Computed values

[r²SCAN+rVV10] Pt (111) contact to MoS₂ monolayer: unrelaxed work of separation W_sep = 1.10 J/m², height of the monolayer above the substrate surface = 2.39 Å, WF of the contact = 5.85 eV, vacuum level change (sheet-covered minus bare surface) = -0.760 eV
[r²SCAN+rVV10] Cu (110) contact to MoSe₂ monolayer: unrelaxed work of separation W_sep = 0.993 J/m², height of the monolayer above the substrate surface = 2.29 Å, WF of the contact = 4.472 eV